DFT results

1. BaNiZnGa2 (space group P4/mmm): r²SCAN average interband contribution to Im(ε) in the 800–2500 nm range 26
2. TaNi₆Cu₅ (space group P2/m): r²SCAN density of states at the Fermi energy including spin-orbit interaction 0.43 per eV per atom, cohesive energy E_c including the spin-orbit interaction 4.57 eV per atom
3. YTa7O19 (space group P-6c2): r²SCAN shifted to the HSE06 gap refractive index at 589 nm (E ⊥ c) 2.18, refractive index n_c at 589 nm 2.25
4. BaLaAgTe3 (space group Cmcm): r²SCAN and r²SCAN+rVV10 static dielectric constant κ 15
5. Ba4In6O13 (space group Iba2): HSE06 + SOC undoped a-axis Seebeck coefficient at 900 K -159 μV K⁻¹, thermoelectric power of the undoped crystal parallel to the b axis at 900 K -1041 μV K⁻¹, Seebeck coefficient along c at zero doping and T = 900 K -114 μV K⁻¹
6. AgGe₂As₃ (space group Cc): r²SCAN D(E_F) 0.052 per eV per atom
7. Bi(0001) deposited on tetragonal zirconia-structured ZrO₂(101): r²SCAN+rVV10 separation between the metal and substrate slabs 2.53 Å
8. Nb3SiTe6 (space group Pnma): r²SCAN+rVV10 Nb 4d partial density of states at the Fermi level per eV per Nb atom 0.82, Si 3p partial density of states at the Fermi level per eV per Si atom 0.037, Te 5s partial density of states at the Fermi level per eV per Te atom 0.010, Te 5p partial density of states at the Fermi level per eV per Te atom 0.14
9. Ca₂PtN₂ (space group I4/mmm), at 300 K: r²SCAN cubic force at classical thermal amplitudes (% of harmonic) 20, Γ_4ph as a percentage of Γ_total for heat-carrying phonons 5, coherence contribution to lattice thermal conductivity in percent 1
10. NaLaGa₄ (space group P6̄m2): r²SCAN average QTAIM charge of Na 0.80 e, average QTAIM charge of La 1.35 e, average QTAIM charge of Ga -0.54 e
11. Y3As2S (space group Immm): r²SCAN free-carrier plasma energy without interband screening 4.33 eV, unscreened plasma energy (minimum over polarisation directions) 4.24 eV, lowest-energy plasmon 1.42 eV, width Δ(ħω) of the transparency band above the plasmon 0.35 eV, solar absorptance α_s (opaque) 58 %, luminous transmittance of a 10 nm thick film 60 %
12. SiSSe (space group C2/m): HSE06+D3 lowest q = 0 optical phonon frequency ν_opt (minus sign if imaginary) 48.41 cm-1
13. In₂GaAl₃P₆ (space group P31m): DSH calculated lowest direct band-gap energy E_dir 2.659 eV
14. Nb₂GaC(0001) (P6₃/mmc)/AlF₃(0001) (R3̄c): r²SCAN+rVV10 shortest interatomic distance across the interface 2.13 Å, interfacial dipole shift -1.96 eV
15. TaNb₃Co₂Ni₂ (space group Cm), 2 + 2 superlattice: r²SCAN+rVV10 volume 14 Å^3/atom
16. Pd₂AgGa₈ (space group C2/m): r²SCAN volume 18 Å^3/atom